First-principles data

1. K3Li2Ba3Al4O2(BO3)6F [#190]: DFT (r2SCAN) conduction-band density-of-states effective mass 0.53 m_e, electron effective density of states (Nc) at room temperature 9.6e+18 per cm³, gap to the next-higher conduction band 0.48 eV, hole effective mass 13 m_e, DOS effective mass m*_DOS (holes) 11 m_e, effective density of states at the valence band edge at room temperature 9e+20 per cm³
2. CaPbSn2S4 [#10]: r²SCAN+rVV10 conduction-band density-of-states effective mass 0.20 m_e, electron effective density of states (Nc) at room temperature 2.2e+18 per cm³, gap to the next-higher conduction band 0.25 eV, hole effective mass 0.087 m_e, DOS effective mass m*_DOS (holes) 0.084 m_e, effective density of states at the valence band edge at room temperature 6.1e+17 per cm³
3. CsBF4 (cesium tetrafluoroborate) [#62]: DFT (r2SCAN) conduction-band density-of-states effective mass 0.55 m_e, electron effective density of states (Nc) at room temperature 1e+19 per cm³, gap to the next-higher conduction band 1.10 eV, hole effective mass 30 m_e, DOS effective mass m*_DOS (holes) 26 m_e, effective density of states at the valence band edge at room temperature 3.4e+21 per cm³
4. NiAs-type manganese selenide: DFT (r2SCAN) conduction-band density-of-states effective mass 3.1 m_e, electron effective density of states (Nc) at room temperature 1.4e+20 per cm³, energy difference from the first conduction band to the next with the same spin 1.04 eV, hole effective mass 0.39 m_e, DOS effective mass m*_DOS (holes) 0.78 m_e, effective density of states at the valence band edge at room temperature 1.7e+19 per cm³
5. ordered Zr0.5Ti0.5O2 [#14]: DFT (r2SCAN) conduction-band density-of-states effective mass 1.6 m_e, electron effective density of states (Nc) at room temperature 5.1e+19 per cm³, gap to the next-higher conduction band 0.13 eV, hole effective mass 2.4 m_e, DOS effective mass m*_DOS (holes) 2.5 m_e, effective density of states at the valence band edge at room temperature 9.6e+19 per cm³
6. LiAlI4 (lithium tetraiodoaluminate) [#82]: r²SCAN+rVV10 conduction-band density-of-states effective mass 0.87 m_e, electron effective density of states (Nc) at room temperature 2e+19 per cm³, gap to the next-higher conduction band 0.64 eV, hole effective mass 2.8 m_e, DOS effective mass m*_DOS (holes) 4.4 m_e, effective density of states at the valence band edge at room temperature 2.3e+20 per cm³
7. LaTiO2N (lanthanum titanium oxynitride) [#24]: DFT (r2SCAN) conduction-band density-of-states effective mass 1.6 m_e, electron effective density of states (Nc) at room temperature 5.3e+19 per cm³, gap to the next-higher conduction band 0.01 eV, hole effective mass 1.0 m_e, DOS effective mass m*_DOS (holes) 3.0 m_e, effective density of states at the valence band edge at room temperature 1.3e+20 per cm³
8. Cs3NaIrO6 [#167]: DFT (r2SCAN) conduction-band density-of-states effective mass 9.2 m_e, electron effective density of states (Nc) at room temperature 7e+20 per cm³, energy difference from the first conduction band to the next with the same spin 0.00 eV, hole effective mass 12 m_e, DOS effective mass m*_DOS (holes) 10 m_e, effective density of states at the valence band edge at room temperature 8.1e+20 per cm³
9. Ba2YBiO6 [#148]: DFT (r2SCAN) conduction-band density-of-states effective mass 1.1 m_e, electron effective density of states (Nc) at room temperature 3.1e+19 per cm³, gap to the next-higher conduction band 2.86 eV, hole effective mass 2.7 m_e, DOS effective mass m*_DOS (holes) 9.4 m_e, effective density of states at the valence band edge at room temperature 7.2e+20 per cm³
10. C18H24O2 [#2]: r²SCAN+rVV10 conduction-band density-of-states effective mass 3.1 m_e, electron effective density of states (Nc) at room temperature 1.4e+20 per cm³, gap to the next-higher conduction band 0.49 eV, hole effective mass 3.3 m_e, DOS effective mass m*_DOS (holes) 5.1 m_e, effective density of states at the valence band edge at room temperature 2.9e+20 per cm³
11. Cs4Ce3PuSe8 [#166]: r²SCAN+rVV10 conduction-band density-of-states effective mass 7.7 m_e, electron effective density of states (Nc) at room temperature 5.4e+20 per cm³, energy difference from the first conduction band to the next with the same spin 0.02 eV, E_CBM(opposite spin) − E_CBM 0.59 eV, DOS effective mass m*_DOS (holes) 18 m_e, effective density of states at the valence band edge at room temperature 1.9e+21 per cm³
12. FrCo(SO4)2 [#2]: r²SCAN+U conduction-band density-of-states effective mass 24 m_e, electron effective density of states (Nc) at room temperature 3e+21 per cm³, energy difference from the first conduction band to the next with the same spin 0.16 eV, hole effective mass 7.3 m_e, DOS effective mass m*_DOS (holes) 9.9 m_e, effective density of states at the valence band edge at room temperature 7.9e+20 per cm³
13. C8H9F8N4NiP [#129]: r²SCAN+rVV10 conduction-band density-of-states effective mass 4.9 m_e, electron effective density of states (Nc) at room temperature 2.7e+20 per cm³, energy difference from the first conduction band to the next with the same spin 0.00 eV, hole effective mass 23 m_e, DOS effective mass m*_DOS (holes) 16 m_e, effective density of states at the valence band edge at room temperature 1.6e+21 per cm³
14. LiPbWF8 [#82]: r²SCAN+U conduction-band density-of-states effective mass 3.9 m_e, electron effective density of states (Nc) at room temperature 1.9e+20 per cm³, energy difference from the first conduction band to the next with the same spin 1.23 eV, E_CBM(opposite spin) − E_CBM 0.49 eV, hole effective mass 3.0 m_e, DOS effective mass m*_DOS (holes) 2.5 m_e
15. C10H24Br6Ga2P2 [#2]: r²SCAN+rVV10 conduction-band density-of-states effective mass 1.7 m_e, electron effective density of states (Nc) at room temperature 5.4e+19 per cm³, gap to the next-higher conduction band 0.16 eV, hole effective mass 2.4 m_e, DOS effective mass m*_DOS (holes) 3.2 m_e, effective density of states at the valence band edge at room temperature 1.4e+20 per cm³
16. RaNpO3 [#74]: DFT (r2SCAN) conduction-band density-of-states effective mass 4.0 m_e, electron effective density of states (Nc) at room temperature 2e+20 per cm³, energy difference from the first conduction band to the next with the same spin 0.00 eV, hole effective mass 11 m_e, DOS effective mass m*_DOS (holes) 16 m_e, effective density of states at the valence band edge at room temperature 1.5e+21 per cm³
17. Rb2PtS2 [#36]: r²SCAN+rVV10 conduction-band density-of-states effective mass 3.5 m_e, electron effective density of states (Nc) at room temperature 1.6e+20 per cm³, gap to the next-higher conduction band 0.03 eV, hole effective mass 1.6 m_e, DOS effective mass m*_DOS (holes) 2.4 m_e, effective density of states at the valence band edge at room temperature 9.6e+19 per cm³
18. K2FeSnCl6 [P-1]: r²SCAN+U+rVV10 conduction-band density-of-states effective mass 4.0 m_e, electron effective density of states (Nc) at room temperature 2e+20 per cm³, energy difference from the first conduction band to the next with the same spin 0.06 eV, hole effective mass 1.9 m_e, DOS effective mass m*_DOS (holes) 2.3 m_e, effective density of states at the valence band edge at room temperature 8.5e+19 per cm³
19. Be2Cm2GeO7 [#113]: DFT (r2SCAN) conduction-band density-of-states effective mass 0.44 m_e, electron effective density of states (Nc) at room temperature 7.4e+18 per cm³, energy difference from the first conduction band to the next with the same spin 0.32 eV, hole effective mass 6.6 m_e, DOS effective mass m*_DOS (holes) 5.9 m_e, effective density of states at the valence band edge at room temperature 3.6e+20 per cm³
20. Mg4P6N12Te [#217]: DFT (r2SCAN) conduction-band density-of-states effective mass 0.45 m_e, electron effective density of states (Nc) at room temperature 7.6e+18 per cm³, gap to the next-higher conduction band 0.33 eV, hole effective mass 2.3 m_e, DOS effective mass m*_DOS (holes) 4.6 m_e, effective density of states at the valence band edge at room temperature 2.5e+20 per cm³
21. HgCd2Te3 [#9]: r²SCAN+rVV10 conduction-band density-of-states effective mass 0.057 m_e, electron effective density of states (Nc) at room temperature 3.4e+17 per cm³, gap to the next-higher conduction band 0.97 eV, hole effective mass 0.54 m_e, DOS effective mass m*_DOS (holes) 1.5 m_e, effective density of states at the valence band edge at room temperature 4.5e+19 per cm³
22. C14H28Cu2O20 [#2]: r²SCAN+rVV10 conduction-band density-of-states effective mass 6.0 m_e, electron effective density of states (Nc) at room temperature 3.6e+20 per cm³, energy difference from the first conduction band to the next with the same spin 0.03 eV, E_CBM(opposite spin) − E_CBM 1.24 eV, hole effective mass 7.3 m_e, DOS effective mass m*_DOS (holes) 7.2 m_e
23. Ba2CaWN4 [#61]: DFT (r2SCAN) conduction-band density-of-states effective mass 1.8 m_e, electron effective density of states (Nc) at room temperature 6.1e+19 per cm³, gap to the next-higher conduction band 0.00 eV, hole effective mass 5.6 m_e, DOS effective mass m*_DOS (holes) 8.0 m_e, effective density of states at the valence band edge at room temperature 5.7e+20 per cm³
24. K2PbCoO4 [I-4]: r²SCAN+U conduction-band density-of-states effective mass 0.23 m_e, electron effective density of states (Nc) at room temperature 2.8e+18 per cm³, energy difference from the first conduction band to the next with the same spin 4.89 eV, E_CBM(opposite spin) − E_CBM 0.15 eV, hole effective mass 2.4 m_e, DOS effective mass m*_DOS (holes) 4.7 m_e